Computed values

We ran r2SCAN on a lithium atom occupying a sodium lattice site in Na₂Ba₂UO₂S₄ (P-1, #2) (1 in 8) and found that its calculated largest energy gap near the Fermi level is 1.409 eV and its calculated HOMO-LUMO energy gap ΔEHL is 1.409 eV.